DFT results

Q: What does r²SCAN give for tetragonal UIr$_2$Si$_2$ [I4/mmm]?
A: The resistivity times mean free path along worst axis is 63.4 ×10⁻¹⁶ Ω m².